compound & space group & functional & remark & result \\
\hline
monoclinic Ca₈Pd₂Ag & No. 8 & r2SCAN & elastically unstable & elastic stiffness constant C44 6.1 GPa; elastic stiffness constant C55 9.8 GPa; elastic stiffness constant C66 1.7 GPa; elastic stiffness constant C15 -4.7 GPa; elastic stiffness constant C25 0.8 GPa; elastic stiffness constant C35 4.7 GPa \\
hexagonal Ba₃SrGa₃ & No. 194 & r2SCAN & - & elastic stiffness constant C11 43.3 GPa; elastic stiffness constant C12 23.6 GPa; elastic stiffness constant C13 3.3 GPa; elastic stiffness constant C33 56.4 GPa; elastic stiffness constant C44 9.6 GPa \\
monoclinic BaYCuTe₃ & No. 11 & r²SCAN+rVV10 & - & elastic stiffness constant C44 19.0 GPa; elastic stiffness constant C55 17.2 GPa; elastic stiffness constant C66 33.7 GPa; elastic stiffness constant C15 -2.0 GPa; elastic stiffness constant C25 -2.5 GPa; elastic stiffness constant C35 1.3 GPa \\
triclinic SrIrF₆ & No. 2 & r2SCAN & - & elastic stiffness constant C44 33.9 GPa; elastic stiffness constant C55 28.8 GPa; elastic stiffness constant C66 31.3 GPa; elastic stiffness constant C14 4.9 GPa; elastic stiffness constant C15 3.7 GPa; elastic stiffness constant C16 4.0 GPa \\
triclinic In₅Ga₂Sn & No. 2 & r2SCAN & - & elastic stiffness constant C44 13.0 GPa; elastic stiffness constant C55 21.7 GPa; elastic stiffness constant C66 13.8 GPa; elastic stiffness constant C14 -0.6 GPa; elastic stiffness constant C15 -1.8 GPa; elastic stiffness constant C16 2.7 GPa \\
Y6NiZn5 & Cmmm & r2SCAN & - & elastic stiffness constant C11 123 GPa; elastic stiffness constant C12 33.6 GPa; elastic stiffness constant C13 49.0 GPa; elastic stiffness constant C22 126 GPa; elastic stiffness constant C23 47.7 GPa; elastic stiffness constant C33 106 GPa \\
Y2RhSn2 & C2/m & r2SCAN & - & elastic stiffness constant C11 154 GPa; elastic stiffness constant C12 56.5 GPa; elastic stiffness constant C13 50.6 GPa; elastic stiffness constant C22 140 GPa; elastic stiffness constant C23 74.5 GPa; elastic stiffness constant C33 130 GPa \\
tetragonal ErNi₂Si₂ & No. 139 & r2SCAN & - & elastic stiffness constant C11 255 GPa; elastic stiffness constant C12 77.9 GPa; elastic stiffness constant C13 112 GPa; elastic stiffness constant C33 248 GPa; elastic stiffness constant C44 90.8 GPa; elastic stiffness constant C66 60.1 GPa \\
orthorhombic potassium trithionate & No. 62 & r2SCAN & - & elastic stiffness constant C11 46.8 GPa; elastic stiffness constant C12 12.6 GPa; elastic stiffness constant C13 12.3 GPa; elastic stiffness constant C22 34.1 GPa; elastic stiffness constant C23 12.1 GPa; elastic stiffness constant C33 21.9 GPa \\
tetragonal BaZnGaAl₂ & No. 107 & r2SCAN & - & elastic stiffness constant C11 104 GPa; elastic stiffness constant C12 20.4 GPa; elastic stiffness constant C13 43.8 GPa; elastic stiffness constant C33 85.3 GPa; elastic stiffness constant C44 56.5 GPa; elastic stiffness constant C66 40.7 GPa \\
orthorhombic YSc₂Sb & No. 63 & r²SCAN+rVV10 & - & elastic stiffness constant C11 96.3 GPa; elastic stiffness constant C12 41.5 GPa; elastic stiffness constant C13 52.4 GPa; elastic stiffness constant C22 121 GPa; elastic stiffness constant C23 43.8 GPa; elastic stiffness constant C33 116 GPa \\
tetragonal Y₂Pt₄GaAl₃ & No. 115 & r2SCAN & - & elastic stiffness constant C11 155 GPa; elastic stiffness constant C12 138 GPa; elastic stiffness constant C13 127 GPa; elastic stiffness constant C33 183 GPa; elastic stiffness constant C44 55.3 GPa; elastic stiffness constant C66 40.7 GPa \\
triclinic ordered Ag₂Te₀.₇₅Se₀.₂₅ & No. 1 & r2SCAN & - & elastic stiffness constant C11 63.4 GPa; elastic stiffness constant C12 24.9 GPa; elastic stiffness constant C13 40.5 GPa; elastic stiffness constant C22 60.5 GPa; elastic stiffness constant C23 34.8 GPa; elastic stiffness constant C33 68.3 GPa \\
monoclinic Ba₂In₂Sn₂As & No. 12 & r2SCAN & - & elastic stiffness constant C11 70.8 GPa; elastic stiffness constant C12 8.2 GPa; elastic stiffness constant C13 19.2 GPa; elastic stiffness constant C22 60.3 GPa; elastic stiffness constant C23 16.4 GPa; elastic stiffness constant C33 48.7 GPa \\
BaSrZnGa & R3m & r²SCAN+rVV10 & - & elastic stiffness constant C11 44.9 GPa; elastic stiffness constant C12 6.3 GPa; elastic stiffness constant C13 9.5 GPa; elastic stiffness constant C33 25.9 GPa; elastic stiffness constant C44 5.7 GPa; elastic stiffness constant C14 3.0 GPa \\
hexagonal Ba₃Fe₃Se₇ & No. 186 & r²SCAN+rVV10 & - & elastic stiffness constant C11 36.8 GPa; elastic stiffness constant C12 23.9 GPa; elastic stiffness constant C13 27.3 GPa; elastic stiffness constant C33 44.9 GPa; elastic stiffness constant C44 13.8 GPa \\
tetragonal Mn₇AuN₂ & No. 123 & r2SCAN & - & elastic stiffness constant C11 276 GPa; elastic stiffness constant C12 66.8 GPa; elastic stiffness constant C13 70.1 GPa; elastic stiffness constant C33 278 GPa; elastic stiffness constant C44 86.7 GPa; elastic stiffness constant C66 85.5 GPa \\
La2Rh3ZnSi4 & P-4m2 & r2SCAN & - & elastic stiffness constant C11 199 GPa; elastic stiffness constant C12 92.3 GPa; elastic stiffness constant C13 111 GPa; elastic stiffness constant C33 191 GPa; elastic stiffness constant C44 63.3 GPa; elastic stiffness constant C66 20.8 GPa \\
HfZr5P6 & C2/m & r2SCAN & - & elastic stiffness constant C44 120 GPa; elastic stiffness constant C55 119 GPa; elastic stiffness constant C66 87.5 GPa; elastic stiffness constant C15 -46.0 GPa; elastic stiffness constant C25 45.9 GPa; elastic stiffness constant C35 -0.2 GPa \\
triclinic C₁₂H₈O₃ & No. 2 & r²SCAN+rVV10 & - & elastic stiffness constant C24 2.1 GPa; elastic stiffness constant C25 2.0 GPa; elastic stiffness constant C26 0.4 GPa; elastic stiffness constant C34 -5.1 GPa; elastic stiffness constant C35 4.5 GPa; elastic stiffness constant C36 -2.9 GPa \\
hexagonal Hg₃AsS₄Cl & No. 186 & r2SCAN & - & elastic stiffness constant C11 75.8 GPa; elastic stiffness constant C12 32.1 GPa; elastic stiffness constant C13 16.6 GPa; elastic stiffness constant C33 22.9 GPa; elastic stiffness constant C44 10.2 GPa \\
triclinic BaAu₂SiSeS₃ & No. 1 & r²SCAN+rVV10 & - & elastic stiffness constant C11 91.3 GPa; elastic stiffness constant C12 29.5 GPa; elastic stiffness constant C13 29.6 GPa; elastic stiffness constant C22 43.0 GPa; elastic stiffness constant C23 31.2 GPa; elastic stiffness constant C33 41.4 GPa \\
triclinic Bi₂MnCrO₆ & No. 1 & r²SCAN+U & - & elastic stiffness constant C44 66.5 GPa; elastic stiffness constant C55 61.9 GPa; elastic stiffness constant C66 73.5 GPa; elastic stiffness constant C14 -22.3 GPa; elastic stiffness constant C15 -5.5 GPa; elastic stiffness constant C16 7.1 GPa \\
trigonal ordered Mg₀.₅Zn₀.₅Te & No. 156 & r²SCAN+rVV10 & - & elastic stiffness constant C11 67.5 GPa; elastic stiffness constant C12 33.5 GPa; elastic stiffness constant C13 27.6 GPa; elastic stiffness constant C33 83.2 GPa; elastic stiffness constant C44 13.4 GPa; elastic stiffness constant C14 0.5 GPa \\